First-principles data

Within DFT-r2SCAN, NiAl3 [Cmcm, #63] is found to have a magnetic moment per formula unit of 0.00 μB.
CrNiPd6 [P4/mmm, #123] was studied in DFT-PBEsol (remark: not the ground state; doubtful), where its magnetic moment equals 1.55 μB/formula unit.
Within optB86b-vdW, FePtPd6Ni8 [Cmmm] (remark: another spin order may be lower) is found to have a total spin moment of 10.56 μB/formula unit.
Within DFT-PBEsol, Co2NiCu2 [C2/m] (remark: another spin order may be lower) is found to have a net moment of 3.67 μB/formula unit.